Fe<sub>4</sub>O<sub>8</sub>PbSb in P1, no. 1 / r²SCAN / volume of the unit cell: 187.5 Å³ / number of formula units Z: 1 / volume per atom: 13.39 Å³
ordered Na<sub>0.5</sub>Li<sub>0.5</sub>SnN in Pm, no. 6 / r2SCAN+rVV10 / volume of the unit cell: 98.22 Å³ / number of atoms in the cell: 6
Hf<sub>2</sub>LiN<sub>3</sub> in P6<sub>3</sub>/mmc, no. 194 / r²SCAN / volume of the unit cell: 153.7 Å³ / number of atoms in the cell: 12
P<sub>2</sub>TiV in Imm2, no. 44 / r²SCAN / volume of the unit cell: 115.3 Å³ / number of atoms in the cell: 8
AuTl<sub>3</sub> in Pm-3n, no. 223 / optB88-vdW / volume of the unit cell: 224.2 Å³ / number of atoms in the cell: 8
Cu<sub>2</sub>SnZr in P6<sub>3</sub>/mmc, no. 194 / BEEF-vdW / volume of the unit cell: 139.9 Å³ / number of formula units Z: 2
O<sub>7</sub>Pb<sub>3</sub>Zr<sub>2</sub> in I4/mmm, no. 139 / PBEsol / volume of the unit cell: 358.7 Å³ / number of formula units Z: 2 / volume per atom: 14.94 Å³
Ag<sub>2</sub>RaS<sub>4</sub>Sn in I222, no. 23 / r²SCAN / volume of the unit cell: 422.6 Å³ / number of formula units Z: 2
GaAlSb2 in R3m / AM05 / volume of the unit cell (hexagonal axes): 352.3 Å³ / number of formula units Z: 3 / volume per atom: 29.36 Å³
AsF<sub>6</sub>IrO<sub>2</sub> in Cmmm, no. 65 / rev-vdW-DF2 / volume of the unit cell: 270.7 Å³ / number of atoms in the cell: 20 / volume per atom: 13.53 Å³
AsBa<sub>2</sub>BiZn in P2<sub>1</sub>/m, no. 11 / SevenNet-0 (machine-learned potential) / volume of the unit cell: 375.7 Å³ / number of atoms in the cell: 10
AgCu in P4/mmm, no. 123 / EAM (force field) / volume of the unit cell: 29.82 Å³ / number of atoms in the cell: 2
HfScTe<sub>4</sub> in P2/m, no. 10 / r2SCAN+D3(BJ) / volume of the unit cell (Z = 1): 181.8 Å³ / volume per atom: 30.29 Å³
Sr<sub>3</sub>Co<sub>2</sub>O<sub>5</sub>(OH)<sub>2</sub>·2H<sub>2</sub>O in C2, no. 5 / r2SCAN+U+rVV10 / volume of the unit cell (Z = 2): 423.2 Å³ / volume per atom: 10.58 Å³
ScZrNb2N4 in R-3m / r²SCAN / volume of the unit cell (hexagonal axes): 267.4 Å³ / number of atoms in the cell: 24
Ta2Nb in I4/mmm / vdW-DF-cx / volume of the unit cell: 106.0 Å³ / number of atoms in the cell: 6
CsCuGd<sub>2</sub>Te<sub>4</sub> in C2/m, no. 12 / r2SCAN+rVV10 / volume of the unit cell: 3289 Å³ / number of formula units Z: 12
Al<sub>16</sub>He in Im-3m, no. 229 / r²SCAN / volume of the unit cell: 536.5 Å³ / number of formula units Z: 2
BaHg<sub>4</sub>Sr<sub>2</sub> in Immm, no. 71 / r²SCAN / volume of the unit cell: 462.7 Å³ / number of atoms in the cell: 14
Ge<sub>10</sub>Ho<sub>3</sub>Ir<sub>4</sub>Sr<sub>2</sub> in P4/mbm, no. 127 / r²SCAN / volume of the unit cell (38 atoms): 752.4 Å³
Si<sub>8</sub>Ta<sub>3</sub>Zr in Amm2, no. 38 / SevenNet-l3i5 (machine-learned potential) / volume of the unit cell (24 atoms): 371.5 Å³
Ga4PAsSb2 in I-4 / PET-MAD-S 1.6 (machine-learned potential) / volume of the unit cell: 398.4 Å³ / number of formula units Z: 2
HgZnSeTe in Cc / PBEsol / volume of the unit cell: 449.9 Å³ / number of formula units Z: 4
BC<sub>2</sub>N in Pmm2, no. 25 / r2SCANh / volume of the unit cell: 23.28 Å³ / number of formula units Z: 1 / volume per atom: 5.820 Å³
Cu<sub>7</sub>Zn in Fm-3m, no. 225 / PET-OMat-S (machine-learned potential) / volume of the unit cell (32 atoms): 386.0 Å³ / volume per atom: 12.06 Å³
ordered In<sub>0.75</sub>Al<sub>0.25</sub>As<sub>0.75</sub>Sb<sub>0.25</sub> in Pmm2, no. 25 / LDA / volume of the unit cell (8 atoms): 220.2 Å³
KLaMg<sub>2</sub>O<sub>4</sub> in P4/mmm, no. 123 / PBEsol / volume of the unit cell: 116.0 Å³ / number of atoms in the cell: 8
N<sub>36</sub>Sb<sub>3</sub>Tl in P1, no. 1 / r2SCAN+rVV10 / volume of the unit cell: 545.2 Å³ / number of formula units Z: 1
CsPbCl<sub>3</sub> (cesium lead trichloride) in I4/mcm, no. 140 / PBEsol / volume of the unit cell: 687.5 Å³ / number of formula units Z: 4 / volume per atom: 34.38 Å³
AgCd<sub>2</sub>InSe<sub>4</sub> in I-42m, no. 121 / r2SCAN+rVV10 / volume of the unit cell: 448.5 Å³ / number of atoms in the cell: 16 / volume per atom: 28.03 Å³
CuInTe<sub>2</sub> (copper indium telluride) in Pmn2<sub>1</sub>, no. 31 / SCAN / volume of the unit cell (8 atoms): 238.4 Å³
RaPtI6 in C2/c / r2SCAN+rVV10 / volume of the unit cell: 1189 Å³ / number of atoms in the cell: 32 / volume per atom: 37.16 Å³